Calculated properties

formula  symmetry  functional  remark  total magnetic moment [μB/formula unit]
Y2URu2  No. 55  r²SCAN  the magnetic order is undecided  1.18
TaNb2Au  No. 131  r²SCAN  the magnetic order is undecided  0.51
pyrochlore Gd2Ti2O7  -  r²SCAN  -  0.00
Li2RhH3  No. 65  r²SCAN  -  0.00
DyAu2Al2  No. 129  HSE  other calculations of this phase find no net moment  5.16
strontium bromapatite (Sr5(PO4)3Br)  -  r²SCAN  -  0.00
K2FeGaO4  Pc  r2SCAN+U  -  0.00
SrFeO2Cl  C2/m  r2SCAN+U  -  0.00
Sc3Hf2Ti2Ge2N10  No. 164  r2SCAN+rVV10  -  0.00
CrIr3  No. 221  rMGGAC  -  1.47
Re2S3Se  P3m1  r²SCAN  another spin order may be lower  1.64
Re3N  No. 160  r²SCAN  -  0.00